DFT results

Crystal, Space group, Method, States at Fermi level with spin-orbit coupling [per eV per atom]
La3RuTe, Pnma, r2SCAN+rVV10, 0.81